Q: What does r2SCAN give for Y2FeCoSi4 (space group Amm2)?
A: The cohesive energy is 5.17 eV/atom and the density is 5.11 g/cm³.

Q: What does r2SCAN give for Co2IrGa (space group F-43m, No. 216)?
A: The cohesive energy is 5.00 eV/atom, the density is 12.56 g/cm³ and the formation energy with spin-orbit coupling is -0.143 eV/atom.

Task: estimate the r2SCAN+rVV10 result for Cs2Na2USe4 (space group C2/m, No. 12).
Answer: cohesive energy 3.75 eV/atom, density 5.02 g/cm³ and formation energy with spin-orbit coupling -1.459 eV/atom

Task: estimate the r2SCAN result for Li2MnPaSe4 (space group I-4m2, No. 119).
Answer: cohesive energy 4.22 eV/atom, density 5.72 g/cm³ and formation energy with spin-orbit coupling -1.363 eV/atom

Q: What does r2SCAN+rVV10 give for CsLiTe2 (space group I-42d)?
A: The cohesive energy is 2.80 eV/atom, the density is 4.06 g/cm³ and the formation energy with spin-orbit coupling is -0.942 eV/atom.